First-principles data

According to r2SCAN, PrTaO4 in P21/c has an electron effective mass m* of 1.30 m0.

At the r2SCAN level, triclinic Ba4GeN4 in P-1 shows an electron effective mass m* of 1.00 m0.